DFT results

At the WC level, Li (Fm-3m) shows a volume of the conventional unit cell of 79.82 Å³, a number of atoms in the cell of 4 and a volume per atom of 19.96 Å³.
At the PBEsol level, C2 Mo1 N2 Nb3 (P4/mmm, No. 123) shows a volume of the conventional unit cell of 84.43 Å³ and a number of atoms in the cell of 8.
According to r2SCAN+rVV10, C$_6$H$_{10}$Cl$_2$N$_2$O (P$\bar{1}$, No. 2) has a volume of the conventional unit cell of 407.8 Å³ and a number of formula units Z of 2.
At the r2SCAN level, Br6 Mg1 V1 (R$\bar{3}$, No. 148) shows a volume of the conventional unit cell (hexagonal axes) of 633.5 Å³ and a number of atoms in the cell of 24.
At the r2SCAN level, Cl4 Cs2 I2 Sn1 (I4/mmm, No. 139) shows a volume of the conventional unit cell of 659.4 Å³ and a number of formula units Z of 2.
According to r2SCAN, B1 La1 Pt1 (I4$_1$md, No. 109) has a volume of the conventional unit cell (Z = 4) of 225.4 Å³ and a volume per atom of 18.78 Å³.
At the PBE level, ScIn3N4 (Pm-3m) shows a volume of the conventional unit cell of 101.5 Å³ and a number of atoms in the cell of 8.
According to r2SCAN, Nb1 S4 Se2 Ta2 (Cm, No. 8) has a volume of the conventional unit cell of 391.3 Å³ and a number of formula units Z of 2.
According to r2SCAN, Bi2Pd2O7 (Fd-3m) has a volume of the conventional unit cell of 1120 Å³ and a number of atoms in the cell of 88.
According to PET-OMAD-S (machine-learned potential), La1 O8 Si2 Ta1 (I$\bar{4}$m2, No. 119) has a volume of the conventional unit cell (24 atoms) of 284.3 Å³.
According to PBEsol, KSrSCl (R3m) has a volume of the conventional unit cell (hexagonal axes, 12 atoms) of 350.1 Å³.
At the r2SCAN level, Au1 Ge1 Th1 (P3m1, No. 156) shows a volume of the conventional unit cell of 69.03 Å³, a number of formula units Z of 1 and a volume per atom of 23.01 Å³.